At the PET-MAD-S 1.6 (machine-learned potential) level, NiAs-type MoN shows a cell volume of 40.14 Å³, a number of atoms in the cell of 4 and a volume per atom of 10.03 Å³.
At the r2SCAN+rVV10 level, CuCdAlTe3 [Cm] shows a cell volume (Z = 2) of 352.2 Å³ and a volume per atom of 29.35 Å³.
According to r2SCAN, tetragonal Au2CaSiZn [P4/nmm] has a unit cell volume of 194.1 Å³ and a number of formula units Z of 2.
At the PBEsol level, InGa4Sb5 [Cm] shows a conventional cell volume of 596.3 Å³ and a number of formula units Z of 2.
At the r2SCAN+D4 level, triclinic C5H7S2Br [P-1] shows a cell volume V of 363.3 Å³ and a number of formula units Z of 2.
At the r2SCAN level, tetragonal CaPt3Sc2 [P4/mmm] shows a cell volume V of 113.6 Å³, a number of formula units Z of 1 and a volume per atom of 18.93 Å³.
According to HSE06+D3(BJ), triclinic C9H7P3 [P-1] has a conventional cell volume of 491.9 Å³ and a number of atoms in the cell of 38.
According to optB88-vdW, tetragonal PbSe2 [I4/mcm] has a cell volume V of 329.5 Å³ and a number of formula units Z of 4.
According to r2SCAN+rVV10, Tl2CN2 [P-1] has a unit cell volume of 294.3 Å³ and a number of atoms in the cell of 15.
At the HSEsol level, Cs2AgCuBr6 [I4/mmm] shows a conventional cell volume (Z = 2) of 618.4 Å³.
At the OFR2 level, tetragonal BaK2O4Pt [I-4m2] shows a conventional cell volume of 271.4 Å³ and a number of formula units Z of 2.
According to PBEsol, tetragonal S2Sn [P42/mnm] has a unit cell volume of 139.5 Å³, a number of formula units Z of 2 and a volume per atom of 23.25 Å³.
According to r2SCANh, tetragonal AlCd2N4P [P-42m] has a unit cell volume (Z = 1) of 95.12 Å³ and a volume per atom of 11.89 Å³.
At the r2SCAN level, cubic Ga12IrY4 [Im-3m] shows a unit-cell volume (Z = 2) of 627.3 Å³.
At the PBEsol level, trigonal CCdSSi [P3m1] shows a cell volume V (Z = 1) of 61.80 Å³.
According to PBE, trigonal As4FeMn3Sr2 [P3m1] has a unit-cell volume (10 atoms) of 218.7 Å³.
According to PBEsol, monoclinic CrLa2MoO8 [C2] has a unit cell volume (24 atoms) of 318.3 Å³ and a volume per atom of 13.26 Å³.
At the r2SCAN level, Ba8Ir4Al3Ga [R3m] shows a cell volume V (hexagonal axes) of 1797 Å³, a number of formula units Z of 3 and a volume per atom of 37.43 Å³.
At the PBEsol level, cubic Laves phase Al2Er shows a unit-cell volume of 473.1 Å³ and a number of formula units Z of 8.
According to PBEsol, tetragonal Mo2N2NbSi [P4mm] has a volume of the conventional unit cell (6 atoms) of 71.91 Å³.
At the Stillinger-Weber (force field) level, trigonal HgS2Zn [P3m1] shows a cell volume of 89.25 Å³ and a number of formula units Z of 1.
At the r2SCAN level, trigonal CdMg2S4Zn [P3m1] shows a volume of the conventional unit cell of 180.5 Å³ and a number of formula units Z of 1.
At the MS-PBEl level, hexagonal Cu3Nb4 [P6/mmm] shows a volume of the conventional unit cell (Z = 1) of 105.5 Å³ and a volume per atom of 15.07 Å³.
According to optB88-vdW, CoAs2 [Pa-3] has a cell volume of 196.5 Å³, a number of formula units Z of 4 and a volume per atom of 16.37 Å³.